compound & theory & remark & result \\
\hline
amorphous Al0.71Si0.18K0.11O1.48 & r2SCAN with HSE06's shift & a learned potential made the glass & computed E_g (Tauc) 5.75 eV; RI at 633 nm 1.593 \\
amorphous Hf0.55Al0.45O1.775 & r2SCAN with HSE06's shift & a learned potential made the glass & computed E_g (Tauc) 5.676 eV; RI at 633 nm 1.950 \\
amorphous Sr0.37Al0.35Si0.28O1.455 & r2SCAN with HSE06's shift & a learned potential made the glass & computed E_g (Tauc) 5.748 eV; RI at 633 nm 1.634 \\
amorphous La53Hf47 oxide & r2SCAN with HSE06's shift & a learned potential made the glass & computed E_g (Tauc) 5.398 eV; RI at 633 nm 2.031 \\
amorphous Si34Ge26Te40 & r2SCAN with HSE06's shift & a learned potential made the glass; this method failed a lab check: Tauc gap, between like materials & computed E_g (Tauc) 0.684 eV \\
amorphous Sn0.6Zn0.27In0.13O1.665 & r2SCAN with HSE06's shift & a learned potential made the glass & computed E_g (Tauc) 2.122 eV; RI at 633 nm 2.081 \\
amorphous Ti23La6Te71 oxide & r2SCAN with HSE06's shift & a learned potential made the glass & computed E_g (Tauc) 3.695 eV; RI at 633 nm 2.185 \\
amorphous B38Al32Si30 oxide & r2SCAN with HSE06's shift & a learned potential made the glass & computed E_g (Tauc) 7.093 eV; RI at 633 nm 1.496 \\
amorphous Ge14Sb9Te77 & r2SCAN with HSE06's shift & a learned potential made the glass; this method failed a lab check: Tauc gap, between like materials & computed E_g (Tauc) 0.593 eV \\
amorphous As29Ge18S18Se35 & r2SCAN with HSE06's shift & a learned potential made the glass; this method failed a lab check: Tauc gap, between like materials & computed E_g (Tauc) 1.561 eV \\
amorphous Ge22Sb22Te56 & r2SCAN with HSE06's shift & a learned potential made the glass; this method failed a lab check: Tauc gap, between like materials & computed E_g (Tauc) 0.618 eV \\
amorphous Sb49Se51 & r2SCAN with HSE06's shift & a learned potential made the glass; this method failed a lab check: Tauc gap, between like materials & computed E_g (Tauc) 0.923 eV \\
amorphous Ti0.76Zn0.17Ta0.07O1.865 & r2SCAN with HSE06's shift & a learned potential made the glass & computed E_g (Tauc) 4.039 eV; RI at 633 nm 2.368 \\
amorphous Ag5Sb21Si23Te51 & r2SCAN with HSE06's shift & a learned potential made the glass; this method failed a lab check: Tauc gap, between like materials & computed E_g (Tauc) 0.732 eV \\
amorphous Ca0.5Si0.5O1.5 & r2SCAN with HSE06's shift & a learned potential made the glass & computed E_g (Tauc) 6.249 eV; RI at 633 nm 1.640 \\
amorphous Ge38In10Se52 & r2SCAN with HSE06's shift & a learned potential made the glass; this method failed a lab check: Tauc gap, between like materials & computed E_g (Tauc) 0.873 eV \\
amorphous Hf0.48Al0.4Zr0.12O1.8 & r2SCAN with HSE06's shift & a learned potential made the glass & computed E_g (Tauc) 5.612 eV; RI at 633 nm 1.977 \\
amorphous Se6Si12Te82 & r2SCAN with HSE06's shift & a learned potential made the glass; this method failed a lab check: Tauc gap, between like materials & computed E_g (Tauc) 0.646 eV \\
amorphous Ta53Si25Hf22 oxide & r2SCAN with HSE06's shift & a learned potential made the glass & computed E_g (Tauc) 5.030 eV; RI at 633 nm 1.948 \\
amorphous Ta0.58Mg0.24Al0.1Si0.08O2 & r2SCAN with HSE06's shift & a learned potential made the glass & computed E_g (Tauc) 4.922 eV; RI at 633 nm 1.917 \\
amorphous Ge32S5Se63 & r2SCAN with HSE06's shift & a learned potential made the glass; this method failed a lab check: Tauc gap, between like materials & computed E_g (Tauc) 1.453 eV \\
amorphous Si54P28Ti11B7 oxide & r2SCAN with HSE06's shift & a learned potential made the glass & computed E_g (Tauc) 4.61 eV; RI at 633 nm 1.532 \\
amorphous Ge45S55 & r2SCAN with HSE06's shift & a learned potential made the glass; this method failed a lab check: Tauc gap, between like materials & computed E_g (Tauc) 1.33 eV \\
amorphous Ge28Sb16Se27Te29 & r2SCAN with HSE06's shift & a learned potential made the glass; this method failed a lab check: Tauc gap, between like materials & computed E_g (Tauc) 0.803 eV \\